DFT results

compound	space group	method	high-frequency relative permittivity used in polaron modelling
KTeF5	Pbcm	perturbation theory for the dielectric response (r2SCAN)	2.17